r²SCAN predicts that intermetallic LiPt3Sn2 (P-3m1) has a r2SCAN plasma frequency of 6.25 eV, a r2SCAN resistivity of a square wire of width 8 nm at 300 K of 19.4 μΩ-cm, a r2SCAN electron-phonon resistivity at 77 K in the Ziman approximation of 2.49 μΩ-cm, a phonon-limited temperature coefficient of resistivity α (r2SCAN, 300 K) of 0.34 % per K, a τ_Drude (300 K, r2SCAN) of 11.2 fs and a maximum-to-minimum directional resistivity ratio of 2.13.
r²SCAN gives lanthanum ruthenium silicide (LaRuSi) (P4/nmm) a r2SCAN plasma frequency of 3.53 eV, a r2SCAN resistivity of a square wire of width 8 nm at 300 K of 55.3 μΩ-cm, a r2SCAN electron-phonon resistivity at 77 K in the Ziman approximation of 9.90 μΩ-cm, a phonon-limited temperature coefficient of resistivity α (r2SCAN, 300 K) of 0.36 % per K, a τ_Drude (300 K, r2SCAN) of 7.3 fs and a ρ_max/ρ_min over crystal directions in r2SCAN of 1.34.
r²SCAN gives LiPdIn2 (Fm-3m) a r2SCAN plasma frequency of 7.03 eV, a r2SCAN resistivity of a square wire of width 8 nm at 300 K of 20.8 μΩ-cm, a r2SCAN electron-phonon resistivity at 77 K in the Ziman approximation of 1.96 μΩ-cm, a phonon-limited TCR at 300 K of 0.349 % per K, a τ_Drude (300 K, r2SCAN) of 10.3 fs and a ρ_max/ρ_min over crystal directions in r2SCAN of 1.
r²SCAN gives ordered Mg0.5Cd0.5Ag (Fm-3m) a r2SCAN plasma frequency of 8.75 eV, a r2SCAN resistivity of a square wire of width 8 nm at 300 K of 14.8 μΩ-cm, a r2SCAN electron-phonon resistivity at 77 K in the Ziman approximation of 0.93 μΩ-cm, a phonon-limited temperature coefficient of resistivity α (r2SCAN, 300 K) of 0.35 % per K, a τ_Drude (300 K, r2SCAN) of 14.3 fs and a ρ_max/ρ_min over crystal directions in r2SCAN of 1.